compound, functional, remark, n at 633 nm
SiN0.235 glass (density 2.563 g/cm³), r2SCAN with HSE06's shift, a learned potential made the glass; this method failed a lab check: refractive index, 3.918